Calculated properties

potassium hydrogen sulfide (KHS) (No. 11), -2.4% equibiaxial strain in (001) | LDA (remark: doubtful: it relaxed to a cell whose proportions differ from the given one's by over 8%) | volume per atom 19.7 Å^3/atom
strontium hafnate (SrHfO3) (No. 74) | r²SCAN | lowest q = 0 optical phonon frequency ν_opt (minus sign if imaginary) 74.90 1/cm
GaTeCl (No. 58), Te monovacancy, growth conditions most conducive to defect formation | r²SCAN+rVV10 with HSE06 band edges (remark: further charges may be stable) | defect formation energy E^f for a mid-gap Fermi level 1.48 eV
CaZn2Ga2 (No. 139) | r²SCAN | electric field gradient Vzz at Ca 1.09 ×10²¹ V/m² | asymmetry parameter η of the Ca EFG tensor 0.00 | absolute value of eQV_zz/h at the calcium nucleus 1.08 MHz | highest Ca NQR frequency 0.231 MHz | electric field gradient Vzz at Zn -1.71 ×10²¹ V/m² | asymmetry parameter η of the Zn EFG tensor 0.00
LuOsH5 (No. 63) | r²SCAN | band gap Eg neglecting spin-orbit coupling (r2SCAN) 1.78 eV
Rb3HTe2O8 (C2/m) | r²SCAN | first-neighbor distance r(H–O) 1.22 Å | first-neighbor distance r(Te–O) 1.81 Å | first-neighbor distance r(Rb–O) 2.84 Å
Si2BAs (I-42d), (001) surface, ending in half a plane of BAs over 2 Si, from the bulk band edges | r²SCAN | VBM depth below vacuum 5.06 eV
Pd12SnBi3 (No. 123) | r²SCAN | bare Drude plasma energy 3.65 eV | unscreened plasma energy (minimum over polarisation directions) 3.23 eV | lowest plasmon energy ħω_pl 20.39 eV | localised surface plasmon Q factor (−ε1/ε2) for 633 nm light 0.23 | absorptance averaged over the solar spectrum in the opaque limit 38 % | visible transmittance T_vis at a film thickness of 10 nm 15 %